DFT results

* TaRu3Ge2 (P4/mmm), -1.6% uniaxial strain along [001]: r²SCAN softest optical mode frequency at q = 0 (negative if unstable) 85.47 1/cm